Calculated properties

Task: estimate the PET-OMat-S (machine-learned potential) result for BaPtTe (I41md).
Answer: volume of the unit cell 359.2 Å³, number of formula units Z 4 and volume per atom 29.93 Å³

Task: estimate the PBEsol result for ordered PbSi0.5Ge1.5 (#8).
Answer: volume of the unit cell (12 atoms) 331.3 Å³